At the r²SCAN+rVV10 level, UIBr<sub>2</sub> (Cmcm) shows a net moment of 0.75 μB per atom.

According to r²SCAN+rVV10, amorphous Ge49S37Se14 (remark: a learned potential made the glass; its conductivities tend to be high) has a Cahill-Pohl minimum thermal conductivity at 300 K of 0.43 W/(m K), a Cahill-Pohl minimum thermal conductivity at high temperature of 0.45 W/(m K), a longitudinal speed of sound of 3.20 km/s and a transverse speed of sound of 1.80 km/s.

At the r²SCAN+rVV10 with HSE06 band edges level, Pnma TlAgTe(100) on F-43m ZnS(100) shows a valence offset (film less substrate) of 1.35 eV and a conduction offset (film less substrate) of -1.18 eV.

According to r²SCAN+U, A-site-ordered perovskite LaCu<sub>3</sub>Cr<sub>4</sub>O<sub>12</sub> has a Young's modulus of 313 GPa, a Poisson ratio of 0.27, a density of 6.18 g/cm³, a hydrostatic bulk modulus of 223 GPa, a universal anisotropy index of 0.04 and a bulk over shear modulus of 1.81.

At the DFT (r2SCAN) level, ScMg<sub>3</sub> (P6<sub>3</sub>/mmc) shows a wavelength (dip in reflectance) of 430 nm and a reflectance (dip in reflectance) of 51 %.

At the r²SCAN+U level, MgCoSnF<sub>6</sub> (P312) shows a distance to the next valence band of its spin of 0.19 eV.

According to SevenNet-0 (machine-learned potential), TlSiO<sub>3</sub> (P-31m) has a volume of 15.3 Å³ per atom.

At the DFT (r2SCAN) level, CaTiN<sub>2</sub> (Pmmn) (for T = 300 K) shows a cubic forces at classical thermal displacements percent of harmonic of 13, a four phonon percent of heat carrying phonons scattering of 12 and a tunnelling percent of conductivity of 5.